Simulation summary

## Al3GaLa2Pd4 in P-4m2, tetragonal
DFT-r2SCAN results
C11: 153 GPa
C12: 62.9 GPa
C13: 92.8 GPa
C33: 134 GPa
C44: 24.0 GPa
C66: 0.2 GPa

## B4Ho2NiO10 in P21/c, monoclinic
r2SCAN+U results
C46: 0.0 GPa

## F6FeLiSr in P21/c, monoclinic
r2SCAN+U results
C11: 107 GPa
C12: 41.7 GPa
C13: 43.4 GPa
C22: 89.8 GPa
C23: 38.9 GPa
C33: 77.2 GPa

## C22H24CoN4O8 in P-1, triclinic
r2SCAN+rVV10 results
C24: 18.8 GPa
C25: -6.9 GPa
C26: -7.6 GPa
C34: 7.7 GPa
C35: -2.0 GPa
C36: -2.4 GPa

## LaPSeSr in R3m, rhombohedral
r2SCAN+rVV10 and r2SCAN results
C11: 109 GPa
C12: 31.3 GPa
C13: 38.6 GPa
C33: 93.5 GPa
C44: 44.7 GPa
C14: 12.7 GPa

## IrPdSc2 in Fm-3m, cubic
DFT-r2SCAN results
C11: 196 GPa
C12: 126 GPa
C44: 61.2 GPa

## Nb2S10Si in P21212, orthorhombic
r2SCAN+rVV10 results
C44: 4.7 GPa
C55: 16.5 GPa
C66: 9.4 GPa

## IrP3Si3 in P21, monoclinic
DFT-r2SCAN results
C44: 87.6 GPa
C55: 104 GPa
C66: 69.1 GPa
C15: -2.3 GPa
C25: -3.0 GPa
C35: -0.3 GPa

## B4Se7Sr in Pmn21, orthorhombic
DFT-r2SCAN results
C44: 34.4 GPa
C55: 40.1 GPa
C66: 39.6 GPa

## O24P6SnTi4 in R-3, rhombohedral
DFT-r2SCAN results
C15: -0.8 GPa

## KOH·H2O in P21/c, monoclinic
DFT-r2SCAN results
C46: 0.1 GPa

## La4AsTeSe2 in P2/m
r2SCAN+rVV10 results
C46: 26.1 GPa

## Zr2Pd2Zn3 in C2/m
DFT-r2SCAN results
C46: -3.8 GPa

## GaSbTi4 in P4/mcc, tetragonal
DFT-r2SCAN results
C11: 185 GPa
C12: 86.0 GPa
C13: 62.0 GPa
C33: 203 GPa
C44: 88.4 GPa
C66: 53.9 GPa

## BF4NO2 in P21/c, monoclinic
r2SCAN+rVV10 results
C44: 9.9 GPa
C55: 14.8 GPa
C66: 9.1 GPa
C15: 9.3 GPa
C25: 3.8 GPa
C35: 5.5 GPa

## C2SSeZr4 in P-6m2, hexagonal
DFT-r2SCAN results
C11: 298 GPa
C12: 88.7 GPa
C13: 100 GPa
C33: 320 GPa
C44: 133 GPa